RbSe2 (space group I4/mmm) was studied in PBE+D3, where its calculated band gap equals 0.00 eV.

CrB-type calcium monosilicide (space group Cmcm) (under an applied pressure of 2 GPa) was studied in DFT-PBEsol (remark: doubtful), where its mean Fermi velocity equals 3.449 10⁵ m/s.

Within MS2, MgCu2Ge (space group Fm-3m) is found to have a volume of 13.9 Å³/atom.

zirconium silicon sulfide (space group R-3m) was studied in DFT-PBEsol, where its logarithmic mean energy of the phonons that couple equals 19.7 meV, its London penetration depth without defects equals 71 nm, its coherence length without defects equals 1303 nm and its product of λ and the phonons' mean square energy equals 291 meV².

Within rigid-ion Morse (force field), MgZnO2 (space group P4/mmm) is found to have a volume of 9.3 Å³/atom.

Pa2PbC (space group P63/mmc) was studied in DFT-r2SCAN, where its net magnetic moment equals 0.00 μB/atom.

GaAs:Zn (N_Zn = 10^17 cm⁻³, T_growth = 550 °C, anion share = 0.3) was studied in r2SCAN, where its log10 of the holes per cm³ equals 16.98, its acceptor level equals 0.0222 eV and its supersaturation equals -0.956 eV.

Sr4MnO5 (space group P3m1) was studied in r2SCAN+U, where its calculated least direct gap equals 0.45 eV.

Within LDA+SOC, body-centered tetragonal indium metal is found to have a density of states within about 0.2 eV of the Fermi level of 0.431 states/eV per atom and a mean Fermi velocity of 14.88 10⁵ m/s.

Within DFT-r2SCAN, W2Ir6B (space group P-3m1) is found to have a density of 20.34 g/cm³, an energy above competing phases of 251 meV/atom, a cohesive energy of 7.32 eV/atom and a states at Fermi level of 1.02 per eV per atom.

Within DFT-r2SCAN, TaRe2SiN2 (space group P-3m1) is found to have a largest atomic moment of 0.26 μB, a magnetisation of 0.16 T, a size of the spin polarisation at Fermi level of 22 % and a lead of parallel spins over the best other order of 1 meV per magnetic atom.

BaB2O3F2 (space group P31m) was studied in DFT-r2SCAN, where its net magnetic moment equals 0.00 μB/atom.